[AM05] tetragonal Hg2SiTe4 (I-42m): volume of the unit cell = 477.6 Å³, number of formula units Z = 2, volume per atom = 34.12 Å³
[PET-MAD-S 1.6 (machine-learned potential)] hexagonal CaMg3 (P6_3/mmc): volume of the unit cell (8 atoms) = 215.1 Å³, volume per atom = 26.88 Å³
[optB86b-vdW] spinel CdIn2O4 (Fd-3m): volume of the unit cell = 789.0 Å³, number of formula units Z = 8
[DFT-r2SCAN] TiMnGe (P-62m): volume of the unit cell = 137.3 Å³, number of formula units Z = 3
[DFT-PBEsol] monoclinic Sr3Nb4O9 (C2/m): volume of the unit cell (Z = 4) = 930.6 Å³
[PBE+U] orthorhombic Ag4V2O7 (Pbca) (remark: it relaxed far from the starting structure): volume of the unit cell = 3301 Å³, number of formula units Z = 16, volume per atom = 15.87 Å³
[DFT-PBEsol] monoclinic YbHO2: volume of the unit cell = 80.66 Å³, number of atoms in the cell = 8
[PBE+U] hexagonal Mn4CrGaO7 (P6_3/mmc): volume of the unit cell = 329.7 Å³, number of formula units Z = 2, volume per atom = 12.68 Å³
[DFT-PBEsol] GdZn2Al2 (I4/mmm): volume of the unit cell = 180.6 Å³, number of formula units Z = 2
[DFT-r2SCAN] AuAlTe2 (I-42d): volume of the unit cell = 479.4 Å³, number of formula units Z = 4
[PET-MAD-S 1.6 (machine-learned potential)] orthorhombic LuScHfC2 (Imm2): volume of the unit cell (Z = 2) = 160.0 Å³
[DFT-PBEsol] tetragonal Mn2AlGa (P4/mmm): volume of the unit cell = 50.94 Å³, number of atoms in the cell = 4